Simulation summary

Y2MgBi in P4/mmm
functional: r2SCAN+rVV10
DOS at E_F: 0.15 per eV per atom

Mn₂Pd₈Ti in C2/m
functional: r²SCAN
DOS at E_F: 0.45 per eV per atom

PdTi₃Zn₆ in P2₁/m
functional: r²SCAN
DOS at E_F: 0.47 per eV per atom

FePtRh in Cmcm
functional: r²SCAN
DOS at E_F: 0.62 per eV per atom

TaNi9Al2 in P4/mmm
functional: r²SCAN
DOS at E_F: 0.46 per eV per atom

Th5Os2Au2 in Cmce
functional: r²SCAN
DOS at E_F: 0.81 per eV per atom

CaPd₂Pt₇Sr₂ in R3̄m
functional: r²SCAN
DOS at E_F: 0.56 per eV per atom

Hf3O in R-3c
functional: r²SCAN
DOS at E_F: 0.25 per eV per atom